DFT results

formula & space group & method & Fermi velocity [10⁵ m/s] \\
\hline
titanium silicide Ti3Si & P6_3/mmc & r²SCAN & 2.36 \\
UOs2 intermetallic & Fd-3m & r²SCAN & 2.02 \\